Calculated properties

When Cd₅V₃O₂₅P₆ [C2/c] is calculated with r2SCAN+U shifted to the HSE06 gap, the RI at 589 nm (4° from the c axis) is 1.77, the n(589 nm) nearly ⊥ bc is 1.79 and the n_b(589 nm) is 1.81.